Computed values

MnGe2SSe2 (Imm2) / r2SCAN meta-GGA / volume of the unit cell (Z = 2) 250.6 Å³
monoclinic O5 P1 Sb1 (C2/c) / r2SCAN meta-GGA / unit cell volume (28 atoms) 348.9 Å³
trigonal Ba2 O9 Sn2 Sr1 Zr1 (P3m1) / MACE-MPA-0 (machine-learned potential) / unit cell volume 219.8 Å³ / number of formula units Z 1 / volume per atom 14.65 Å³
Sc3UCo6Ge2 (P3m1) / DFT (PBEsol) / unit cell volume (12 atoms) 164.0 Å³
CsCl-type ZrPd / MACE-MPA-0 (machine-learned potential) / volume of the unit cell (Z = 1) 37.91 Å³
monoclinic Ca2 Np1 O8 Pa1 (P2/m) / r2SCAN meta-GGA / volume of the conventional unit cell 154.0 Å³ / number of formula units Z 1
orthorhombic As1 Fe1 Ta1 (Pnma) / r2SCAN meta-GGA / unit cell volume (Z = 4) 167.2 Å³
Au / SevenNet-l3i5 (machine-learned potential) / unit cell volume 72.52 Å³ / number of atoms in the cell 4
LiSr2NI2 (P-3m1) / r2SCAN meta-GGA / unit cell volume 160.7 Å³ / number of formula units Z 1
Ca2Os2Ge2C (C2/m) / HISS / conventional cell volume 250.6 Å³ / number of formula units Z 2 / volume per atom 17.90 Å³
monoclinic O3 S1 Si2 (C2/m) / r²SCAN+rVV10 / cell volume 3015 Å³ / number of formula units Z 24 / volume per atom 20.94 Å³
bcc V / DFT (PBE) / unit cell volume 26.92 Å³ / number of atoms in the cell 2 / volume per atom 13.46 Å³
rhombohedral K4 P2 Zn1 (R$\bar{3}$m) / PET-OMat-S (machine-learned potential) / volume of the unit cell (hexagonal axes, Z = 3) 734.0 Å³
orthorhombic Al2 Nb3 Si2 U2 (Pnma) / r2SCAN meta-GGA / unit cell volume 678.6 Å³ / number of atoms in the cell 36 / volume per atom 18.85 Å³
monoclinic Nb3 Zr1 (P2/m) / DFT (PBEsol) / conventional cell volume 73.81 Å³ / number of formula units Z 1
La2O3 (P-4m2) / PET-OMat-S (machine-learned potential) / unit cell volume (5 atoms) 94.41 Å³ / volume per atom 18.88 Å³
cubic Ag1 Cs2 F6 Sc1 (Fm$\bar{3}$m) / BEEF-vdW / unit cell volume (40 atoms) 800.6 Å³
trigonal Ge3 Hf1 Si2 (P3m1) / DFT (PBEsol) / conventional cell volume (Z = 1) 140.6 Å³
orthorhombic Cd2 O5 Sc2 (Amm2) / r2SCAN meta-GGA / cell volume V (144 atoms) 1879 Å³
calcium ferrite-type SrIn$_2$O$_4$ / r²SCAN+D3(BJ)-ATM / cell volume V 369.5 Å³ / number of formula units Z 4 / volume per atom 13.20 Å³
orthorhombic Ag1 Ba1 Dy1 Te3 (Cmcm) / r²SCAN+rVV10 / cell volume (24 atoms) 765.6 Å³
trigonal Ge1 Mn2 (P$\bar{3}$m1) / r2SCAN meta-GGA / unit cell volume 44.46 Å³ / number of formula units Z 1
tetragonal As1 Ba1 Pt2 (I$\bar{4}$2d) / r²SCAN+SOC / conventional cell volume (Z = 4) 440.7 Å³
rhombohedral Bi1 K2 Nb1 O6 (R3) / r2SCAN meta-GGA / cell volume V (hexagonal axes, Z = 3) 486.6 Å³
rhombohedral Bi1 Ca2 Cl1 (R$\bar{3}$m) / r²SCAN+rVV10 / unit cell volume (hexagonal axes, Z = 3) 362.5 Å³
Ag5IO6 (R-3c) / vdW-DF3-opt2 / cell volume V (hexagonal axes) 985.0 Å³ / number of formula units Z 6 / volume per atom 13.68 Å³
trigonal Cd1 S3 Zn2 (P3m1) / PET-OMAD-S (machine-learned potential) / unit cell volume (Z = 1) 125.8 Å³ / volume per atom 20.97 Å³
tetragonal Au1 Cu5 Y8 Zn2 (I4/mmm) / MACE-MPA-0 (machine-learned potential) / unit cell volume 705.2 Å³ / number of formula units Z 2
monoclinic Ag2 Au4 Sn3 (C2/m) / DFT (PBEsol) / unit cell volume 354.0 Å³ / number of atoms in the cell 18
tetragonal Ir5 Nb4 Zn1 (P4/mmm) / DFT (PBEsol) / unit cell volume (10 atoms) 151.5 Å³ / volume per atom 15.15 Å³
monoclinic Pd3 Se4 (C2/m) / r2SCAN meta-GGA / unit cell volume 275.5 Å³ / number of atoms in the cell 14 / volume per atom 19.68 Å³
K6Mg3As4S12 (P-43m) / HSE06 hybrid DFT / unit cell volume (25 atoms) 890.2 Å³